Simulation summary

Compound, Space group, Functional, Result
Rb2LiTiCl6, C2/m, r²SCAN+U+rVV10, magnitude of CQ(Li) 0.048 MHz; highest nuclear quadrupole resonance frequency of lithium 0.025 MHz; EFG Vzz (Ti) 8.51 ×10²¹ V/m²; electric field gradient asymmetry η at the titanium nucleus 0.66; magnitude of CQ(Ti) 50.9 MHz; highest nuclear quadrupole resonance frequency of titanium 10.4 MHz
SrCa2Zn, No. 71, r2SCAN, magnitude of CQ(Ca) 1.41 MHz; highest nuclear quadrupole resonance frequency of calcium 0.302 MHz; EFG Vzz (Zn) -2.52 ×10²¹ V/m²; electric field gradient asymmetry η at the zinc nucleus 0.54; magnitude of CQ(Zn) 7.44 MHz; highest nuclear quadrupole resonance frequency of zinc 2.12 MHz